Computed values

monoclinic BiIrLa₃O [P2₁/m, No. 11] was studied in r2SCAN+rVV10, where its Bi 6s PDOS per atom integrated over occupied states equals 1.6, its Bi 6s-band center vs. EF (occupied states) equals -10.35 eV, its Bi 6p PDOS per atom integrated over occupied states equals 3.7, its Bi 6p-band center vs. EF (occupied states) equals -1.72 eV, its O 2p PDOS per atom integrated over occupied states equals 4.6 and its O 2p-band center vs. EF (occupied states) equals -4.74 eV. CaPtZnGe2 [I-4m2] was studied in DFT (r2SCAN), where its density of states at the Fermi level with spin-orbit coupling equals 0.30 per eV per atom. Within DFT (r2SCAN), rhombohedral Sn₂Ga [R3̄m, No. 166] is found to have a ρλ along the worst axis of 7.89 ×10⁻¹⁶ Ω m². Within DFT (r2SCAN), Ce2PbH2 [I4/mmm] is found to have a lightness in the CIE L*a*b* color space of 75, a CIELAB a* of -2, a b* (CIELAB color) of -2 and a CIELAB chroma C* of 3. Within r2SCAN+rVV10, SiO₂(100) [P4₁2₁2] on tetragonal CuGaSe₂(101) is found to have a minimum distance across the interface d_min of 1.82 Å. Within r2SCAN+rVV10, the 197Au Mössbauer effect in cubic AuSrBaAs [F4̄3m, No. 216] is found to have a Mössbauer quadrupole splitting of gold of 0.00 mm/s. Within DFT (r2SCAN), orthorhombic MoNb₂Sb [Ama2, No. 40] is found to have a density of states at the Fermi level with spin-orbit coupling of 0.49 per eV per atom. Within DFT (r2SCAN), orthorhombic Ga₂Pd₂PtLa [Cmmm, No. 65] (under biaxial strain of -3.6% in the (010) plane, other dimensions fixed) is found to have a mean nearest-neighbour distance of 2.610 Å, a minimum first-shell coordination distance d_min of Ga of 2.490 Å and a maximum first-shell bond length around gallium of 2.529 Å. Within r2SCAN+rVV10, the interface between Ga(010) and WSi₂(101) (molybdenum disilicide structure) is found to have a reversible work per unit area to separate the interface into two free surfaces of 2.31 J/m², an adhesion work (no more than twice the surface energy of the metal) of 2.31 J/m², a contact angle θ of 42 deg and an equilibrium interfacial distance d0 of 1.75 Å. Within DFT (r2SCAN), the 119Sn Mössbauer effect in orthorhombic Sn₆PdSr [Amm2, No. 38] is found to have an average Mössbauer isomer shift (IS) referenced to CaSnO₃ or SnO₂ of 2.51 mm/s. Within hybrid DFT (HSE06), triclinic C₁₀H₁₀CuN₆O₆ [P1̄, No. 2] is found to have a magnitude of the largest Cu magnetic moment within atomic spheres of 0.72 Bohr magnetons. monoclinic BiTmO₃ [C2/c, No. 15] was studied in hybrid DFT (HSE06), where its formation enthalpy equals -2.43 eV atom⁻¹.